1. Sr4RhNbO8 (space group Cmmm): r2SCAN shifted to the HSE06 gap E_onset (direct absorption, α = 1/μm) 4.15 eV, calculated absorption onset energy minus bandgap 0.89 eV, E_onset (direct absorption, α = 10/μm) 4.29 eV, α_direct at λ = 589 nm 0.00 per μm, ideal PCE at 0.5 μm absorber thickness (direct transitions only) 0.0 %
2. C14H11ClN4O2S (space group P-1): r2SCAN+rVV10 shifted to the HSE06 gap E_onset (direct absorption, α = 1/μm) 3.03 eV, calculated absorption onset energy minus bandgap 0.08 eV, E_onset (direct absorption, α = 10/μm) 3.70 eV, α_direct at λ = 589 nm 0.00 per μm, ideal PCE at 0.5 μm absorber thickness (direct transitions only) 2.6 %
3. jadeite (AlNaO6Si2): r2SCAN shifted to the HSE06 gap E_onset (direct absorption, α = 1/μm) 7.65 eV, calculated absorption onset energy minus bandgap 0.22 eV, E_onset (direct absorption, α = 10/μm) 8.68 eV, α_direct at λ = 589 nm 0.00 per μm, ideal PCE at 0.5 μm absorber thickness (direct transitions only) 0.0 %
4. C19H16O2 (space group P-1): r2SCAN+rVV10 shifted to the HSE06 gap E_onset (direct absorption, α = 1/μm) 3.98 eV, calculated absorption onset energy minus bandgap 0.05 eV, E_onset (direct absorption, α = 10/μm) 3.98 eV, α_direct at λ = 589 nm 0.00 per μm, ideal PCE at 0.5 μm absorber thickness (direct transitions only) 0.0 %